1. Cd4Te3Se [P-43m], F at the Se position (FSe), Δμ at the growth limit of lowest defect ΔHf: r2SCAN+rVV10 with HSE06 band edges defect formation enthalpy with the Fermi energy at midgap 1.12 eV
2. Ti9Se2(010)/Cu(110) interface, fit 2: r2SCAN+rVV10 work of separation per unit area 2.43 J m⁻², shortest interfacial contact distance 2.35 angstrom, work function difference (Ti9Se2 minus Cu) -0.497 eV
3. Ti2PdPt3 [Cmmm]: DFT-r2SCAN spectral reflectance R(λ) at 450 nm 56 %, spectral reflectance R(λ) at 550 nm 57 %, spectral reflectance R(λ) at 633 nm 56 %, spectral reflectance R(λ) at 650 nm 57 %
4. V2O3F3 [P1]: r2SCAN+U volume per atom 12.3 Å^3/atom
5. (001) TbAg2Si2 surface [I4/mmm], Si-terminated, with Tb beneath and, on the other side, terminated by 2 Ag, with Si beneath: DFT-r2SCAN mean specific surface energy 1.33 J m⁻², directionally averaged mean tensile surface stress f 1.6 N/m
6. Cs3NaAg2H6 [P-3m1]: DFT-r2SCAN electric field gradient Vzz at H 0.57 ×10²¹ V/m², EFG asymmetry (H) 0.13, magnitude of CQ(H) 0.040 MHz, highest zero-field quadrupole resonance frequency of the H nuclei 0.031 MHz
7. SrHgC2O6 [R-3]: HSE06+BSE binding energy of the first direct exciton 1.243 eV, lowest dipole-allowed exciton energy 3.830 eV, index of refraction at 589 nm (excitons included) 1.880
8. Sc2CuAu3 [P4mm]: DFT-r2SCAN volume-normalised absorption cross-section of a small spherical particle in water over 400–700 nm 15 μm²/μm³, volume-normalised absorption cross-section of a small spherical particle in water over 700–1350 nm 6.9 μm²/μm³
9. NiPt2Au9 [C2/m], +1.5% (001) biaxial strain: EAM (force field) frequency of the lowest Γ-point optical mode (negative values denote imaginary frequencies) 38.73 cm^-1
10. TlLu(CO3)2 [C2/c]: DFT-r2SCAN elastic modulus c44 9.2 GPa, elastic modulus c55 12.5 GPa, elastic modulus c66 78.8 GPa, elastic modulus c15 11.4 GPa, elastic modulus c25 -2.1 GPa, elastic modulus c35 6.9 GPa
11. SrMgSi [Pnma]: r2SCAN+SOC (remark: The undoped crystal's own electrons and holes change the coefficient by 10 μV/K or more up to 10¹⁸ per cm³ at 300 K, up to 10¹⁹ at 600 K and up to 10²⁰ at 900 K, and the second set's often at heavier doping and lower temperature too. Those values, of which some even have their sign reversed, hang on the gap, and on giving electrons and holes the same relaxation time. r2SCAN usually makes a gap too narrow. HSE06 gives these bands a gap of 0.35 eV) ratio of a-axis electrical conductivity to relaxation time at room temperature without doping 0.014 ×10¹⁸ per Ω m s, ratio of a-axis electrical conductivity to relaxation time at 600 K without doping 0.34 ×10¹⁸ per Ω m s, ratio of a-axis electrical conductivity to relaxation time at 900 K without doping 1.4 ×10¹⁸ per Ω m s, σb/τ (undoped, 300 K) 0.034 ×10¹⁸ per Ω m s, σb/τ (undoped, 600 K) 0.96 ×10¹⁸ per Ω m s, σb/τ (undoped, 900 K) 3.7 ×10¹⁸ per Ω m s
12. MgFe(CO3)2 [P-1]: r2SCAN+U relative change in cell parameter a (%) for a relative volume change of 1% 0.21, percent change in lattice parameter b per 1% change in volume 0.25, percent change in lattice parameter c per 1% change in volume 0.46